Calculated properties

compound & space group & case & method & lattice volume expansion due to a single neon interstitial [Å3] & change in total cell magnetisation on addition of one neon atom [μ_B] \\
\hline
FeCo2B & Pnma & interstitial Ne & r²SCAN & 17.0 & 0.53 \\